Simulation summary

* Al₂BaS₄ [I4̄, no. 82]: r²SCAN+rVV10 volume of the unit cell (14 atoms) 363.0 Å³
* CsPbSiO3F [P-6m2]: r2SCAN meta-GGA volume of the unit cell 141.4 Å³, number of atoms in the cell 7
* PtNiSi2 [P4mm]: MACE-MPA-0 (machine-learned potential) volume of the unit cell (4 atoms) 52.57 Å³
* Ge₃S₂Se [I4/mmm, no. 139]: DFT (PBEsol) volume of the unit cell (Z = 2) 238.6 Å³, volume per atom 19.88 Å³